* Y3MoO6 (R-3): Boltzmann equation in r2SCAN+U (remark: without scattering by spins) r2SCAN+U Boltzmann-transport phonon thermal conductivity anisotropy factor (highest/lowest direction) at T = 300 K 1.18, minimum over directions of the lattice thermal conductivity κl at 300 K from Boltzmann transport using r2SCAN with a Hubbard U correction 13.85 W m⁻¹ K⁻¹, r2SCAN+U direction-averaged lattice thermal conductivity κL at 300 K 15.5 W m⁻¹ K⁻¹